r²SCAN+D3(BJ) predicts that β-As2Te3 (R-3m) (+0.8% biaxial strain in the (0001) plane) has a strain energy of 1.028 meV per atom and a mean in-plane normal stress in the tension-positive convention of 0.725 GPa.

r2SCAN gives Ba2EuO4 (I4/mmm) a net magnetic moment μ of 0.71 Bohr magnetons per atom.

r²SCAN+U gives Fe3MoO6 (Ia-3) a calculated lowest direct bandgap of 1.49 eV.

r²SCAN+rVV10 predicts that C7H5MgNO5 (P21/c) has an electron effective mass along a of 5.2 m_0, an electron m* (∥ b) of 8.3 m_0 and a me* (⊥ ab) of 12 m_0.